Calculated properties

Formula; Space group; Functional; Result
Ti2FeN; R-3m; N12; "unit-cell volume (hexagonal axes) 134.6 Å³; number of atoms in the cell 12"
ordered Hf0.5Zr0.5PtGa2; Amm2, #38; HISS; "conventional cell volume 264.1 Å³; number of atoms in the cell 16"
CsCl-type AgLi; -; PBEsol; "volume of the unit cell 29.94 Å³; number of formula units Z 1"
ThTiN2; Pmmn, #59; r2SCAN; cell volume V (Z = 2) 107.8 Å³
Sc2NiAs2; P63mc; r2SCAN; "unit cell volume (10 atoms) 175.2 Å³; volume per atom 17.52 Å³"
Ni4AuIn3; P4/mmm, #123; r2SCAN+rVV10; unit-cell volume (8 atoms) 116.1 Å³
CuGeSiP3; Cm, #8; r2SCAN; unit cell volume (12 atoms) 221.6 Å³
Cd2ZnBeS4; I-4; r2SCAN+rVV10; unit cell volume (Z = 2) 325.9 Å³
lanthanum diselenide; C2/m, #12; r2SCAN; "unit cell volume 357.4 Å³; number of atoms in the cell 12"
La2YScO6; P-6m2, #187; r2SCAN; "conventional cell volume 196.8 Å³; number of formula units Z 1"
HfWO5; Pmn21, #31; r2SCAN; "conventional cell volume 198.8 Å³; number of atoms in the cell 14; volume per atom 14.20 Å³"
C20H10O18Sm2; P-1, #2; r2SCAN+rVV10; "cell volume 511.5 Å³; number of atoms in the cell 50"
KRhTe2; R-3m, #166; LDA; unit cell volume (hexagonal axes, 12 atoms) 320.4 Å³
carbon; Fd-3m, #227; PET-OMat-S (machine-learned potential); conventional cell volume (8 atoms) 45.64 Å³
RbCaSbCl6; P312; HSE06; volume of the conventional unit cell (Z = 1) 314.3 Å³
MnIr3; I4/mmm, #139; r2SCAN; volume of the conventional unit cell (8 atoms) 111.5 Å³
Ni2RhIr2; C2/m; r2SCAN+rVV10; "unit cell volume (Z = 2) 126.9 Å³; volume per atom 12.69 Å³"
CaCdOS; P63mc; PBEsol; "conventional cell volume 152.9 Å³; number of atoms in the cell 8"
Ti3In2; R-3m, #166; PBEsol; "unit cell volume (hexagonal axes, Z = 3) 274.0 Å³; volume per atom 18.27 Å³"
La6Bi2AsSe3; C2/m; r2SCAN+rVV10; unit-cell volume (Z = 2) 744.7 Å³
Ag4O3; I41/amd, #141; BEEF-vdW; "unit cell volume (28 atoms) 484.7 Å³; volume per atom 17.31 Å³"
GeSiN2O; Cm, #8; PBEsol; unit cell volume (Z = 4) 256.4 Å³
CsCl-type ScRu; -; PBEsol; "unit-cell volume 31.82 Å³; number of atoms in the cell 2"
Ti2TaS5Se; P3m1; r2SCAN+D3(BJ); unit cell volume (Z = 1) 175.7 Å³